Calculated properties

Within PBEsol, PdRuO₂ (R3̄m, #166) (remark: doubtful: two programs disagree under PBEsol) is found to have a resistivity times mean free path, ρλ (along c) of 42.47 10⁻¹⁶ Ω m².
PdCa₂N₂ (I4/mmm, #139) was studied in PBEsol, where its resistivity times mean free path, ρλ (along c) equals 11.61 10⁻¹⁶ Ω m².
Within r2SCAN, Cu₃AgY₂ (P4mm, #99) is found to have a resistivity times mean free path, ρλ (along c) of 24.33 10⁻¹⁶ Ω m².
Zn₂Ti₃Si (P4/mmm, #123) was studied in r2SCAN, where its resistivity times mean free path, ρλ (along c) equals 37.37 10⁻¹⁶ Ω m².
Ga₂Au₃Sr (P6/mmm, #191) was studied in r2SCAN, where its resistivity times mean free path, ρλ (along c) equals 9.437 10⁻¹⁶ Ω m².